r2SCAN gives orthorhombic C4 Hf6 Zn1 [Cmcm] an energy above hull of 5 meV/atom, a cohesive energy of 7.26 eV/atom, a states at Fermi level of 0.29 per eV per atom, an unenhanced Sommerfeld coefficient of 7.4 mJ/(mol K²), a density of 12.34 g/cm³ and a formation energy with spin-orbit coupling of -0.884 eV/atom. r2SCAN predicts that monoclinic Ga4 Hf3 Pd2 [C2/m] has an energy above hull of 44 meV/atom, a cohesive energy of 4.92 eV/atom, a states at Fermi level of 0.63 per eV per atom, an unenhanced Sommerfeld coefficient of 13.41 mJ/(mol K²), a density of 11.16 g/cm³ and a formation energy with spin-orbit coupling of -0.627 eV/atom. r2SCAN gives tetragonal Fe2 Ga1 Mn1 [I4/mmm] an energy above hull of 88 meV/atom, a cohesive energy of 3.90 eV/atom, a states at Fermi level of 0.95 per eV per atom, an unenhanced Sommerfeld coefficient of 9.00 mJ/(mol K²) and a density of 7.48 g/cm³. r2SCAN gives orthorhombic Pd1 Sn3 [Cmce] an energy above hull of 50 meV/atom, a cohesive energy of 3.67 eV/atom, a states at Fermi level of 0.38 per eV per atom, an unenhanced Sommerfeld coefficient of 3.60 mJ/(mol K²), a density of 8.36 g/cm³ and a formation energy with spin-orbit coupling of -0.197 eV/atom. r2SCAN predicts that monoclinic Ca2 In2 La1 Ni4 [C2/m] has an energy above hull of 95 meV/atom, a cohesive energy of 3.80 eV/atom, a states at Fermi level of 0.61 per eV per atom, an unenhanced Sommerfeld coefficient of 12.96 mJ/(mol K²) and a density of 6.16 g/cm³. r2SCAN predicts that tetragonal Au6 Sb1 Zn1 [P4/mmm] has an energy above hull of 96 meV/atom, a cohesive energy of 3.06 eV/atom, a states at Fermi level of 0.33 per eV per atom, an unenhanced Sommerfeld coefficient of 6.24 mJ/(mol K²), a density of 15.64 g/cm³ and a formation energy with spin-orbit coupling of 0.014 eV/atom. r2SCAN predicts that monoclinic ordered SrIn0.5Ga0.5 [P21/m] has an energy above hull of 22 meV/atom, a cohesive energy of 2.72 eV/atom, a states at Fermi level of 0.14 per eV per atom, an unenhanced Sommerfeld coefficient of 0.68 mJ/(mol K²) and a density of 4.48 g/cm³. r2SCAN gives monoclinic As4 Ni3 Pd1 Ti3 [Pm] an energy above hull of 22 meV/atom, a cohesive energy of 4.70 eV/atom, a states at Fermi level of 0.21 per eV per atom, an unenhanced Sommerfeld coefficient of 5.6 mJ/(mol K²) and a density of 7.30 g/cm³.